First-principles data

r2SCAN meta-GGA predicts that Mg5PdGa4 in P4/mmm has an energy above the ground-state hull of 55 meV per atom, an E$_{coh}$ per atom of 2.65 eV atom⁻¹, an electronic DOS g(E$_F$) of 0.31 per eV per atom, a γ$_{band}$ of 7.3 mJ/(mol K²) and a D$_{calc}$ of 4.68 g cm⁻³.